First-principles data

| Compound | Space group | Case | Theory | Result |
|---|---|---|---|---|
| trigonal W$_2$TiSiC$_4$ | P3m1 | ε$_{biax}$ = +2% in the (0001) plane | HSE06 hybrid DFT | lowest zone-center optical phonon frequency (negative if imaginary) 49.29 cm^-1 |
| orthorhombic SnHfSi$_2$O$_8$ | Cmm2 | - | r2SCAN meta-GGA | lowest zone-center optical phonon frequency (negative if imaginary) 89.33 cm^-1; κ$_l$,avg (300 K) 9.048 W/(m·K); average lattice thermal conductivity of the isotopically pure crystal at room temperature 9.115 W/(m·K) |